{"formula": "monoclinic AgAl₃", "sg": "C2/m, #12", "xc": "SevenNet-0 (machine-learned potential)", "remark": "doubtful: it relaxed to a cell whose proportions differ from the given one's by over 8%", "volume of the unit cell [Å³]": 135.3, "number of atoms in the cell": 8, "volume per atom [Å³]": 16.91}
{"formula": "cubic Zn₃V₂O₈", "sg": "P4₃32, #212", "xc": "DFT (r2SCAN)", "unit cell volume [Å³]": 576.2, "number of atoms in the cell": 52, "volume per atom [Å³]": 11.08}
{"formula": "In4Al2As3Sb3", "sg": "P3m1", "xc": "PET-MAD-S 1.6 (machine-learned potential)", "unit cell volume (Z = 1) [Å³]": 354.9}
{"formula": "CaEu2Ga", "sg": "P4/mmm", "xc": "r²SCAN+rVV10", "volume of the conventional unit cell (4 atoms) [Å³]": 134.4, "volume per atom [Å³]": 33.59}
{"formula": "orthorhombic CuSc₂O₃(TeO₃)", "sg": "Pca2₁, #29", "xc": "r²SCAN+rVV10", "unit cell volume (Z = 4) [Å³]": 490.8}
{"formula": "NaCl-type ZrAs", "xc": "DFT (r2SCAN)", "cell volume [Å³]": 162.7, "number of atoms in the cell": 8}
{"formula": "trigonal TiTa₅C₆", "sg": "P3̄m1, #164", "xc": "DFT (PBEsol)", "unit cell volume (Z = 1) [Å³]": 129.7}
{"formula": "orthorhombic InGa₂N₃", "sg": "Pna2₁, #33", "xc": "r²SCAN+rVV10", "conventional cell volume [Å³]": 301.0, "number of atoms in the cell": 24, "volume per atom [Å³]": 12.54}